Computed values

LaSc2Ge3 in C2/c was studied in r2SCAN, where its unit cell volume (Z = 8) equals 1101 Å³ and its volume per atom equals 22.93 Å³.

Within PBEsol, Nd₂AlGaO₆ in R3̄ is found to have a unit cell volume (hexagonal axes) of 326.4 Å³ and a number of formula units Z of 3.

Within r²SCAN+rVV10, BaBiO2Br in Cmmm is found to have a unit cell volume of 461.8 Å³ and a number of formula units Z of 4.

LaNi₂H₄ in Cmmm was studied in r2SCAN, where its unit cell volume (Z = 2) equals 149.0 Å³.

Li₂BaBi₂ in P4/nmm was studied in r²SCAN+rVV10, where its unit cell volume equals 278.4 Å³ and its number of formula units Z equals 2.

Within HSE06, KCr₃O₈ in C2/m is found to have a unit cell volume of 368.6 Å³ and a number of atoms in the cell of 24.

Within r2SCAN, TiIrZn in P-3m1 is found to have a unit cell volume of 87.18 Å³ and a number of formula units Z of 2.

Within PBEsol, TaTi₂RuO₈ in Pmmm is found to have a unit cell volume of 129.3 Å³, a number of atoms in the cell of 12 and a volume per atom of 10.77 Å³.

RbNbSe₂ in Pnma was studied in r²SCAN+rVV10, where its unit cell volume equals 450.4 Å³ and its number of formula units Z equals 4.

Within PBEsol, In₄AlGaAs₄Sb₂ in C2/m is found to have a unit cell volume of 544.9 Å³ and a number of atoms in the cell of 24.

Within r²SCAN+D4+SOC, C₃H₅AuFAs in P2₁/m is found to have a unit cell volume (Z = 2) of 210.6 Å³ and a volume per atom of 9.573 Å³.

Within rVV10, C₁₈H₁₀Br₂N₂O₄ in P2₁/c is found to have a unit cell volume of 759.7 Å³ and a number of atoms in the cell of 72.